| crystal | space group | method | result |
|---|---|---|---|
| HgCd3Te4 | P-4m2, No. 115 | r²SCAN | RMS displacement per Cartesian direction of Cd atoms at 0 K 4.9 pm; RMS displacement per Cartesian direction of Cd atoms at 300 K 15.8 pm; RMS displacement per Cartesian direction of Te atoms at 0 K 4.3 pm; RMS displacement per Cartesian direction of Te atoms at 300 K 13.8 pm; RMS displacement per Cartesian direction of Hg atoms at 0 K 4.9 pm; RMS displacement per Cartesian direction of Hg atoms at 300 K 19.6 pm |
| MoO3 | Pna21 | r²SCAN | RMS displacement per Cartesian direction of O atoms at 0 K 6.1 pm; RMS displacement per Cartesian direction of O atoms at 300 K 10.4 pm; RMS displacement per Cartesian direction of Mo atoms at 0 K 3.3 pm; RMS displacement per Cartesian direction of Mo atoms at 300 K 7.2 pm |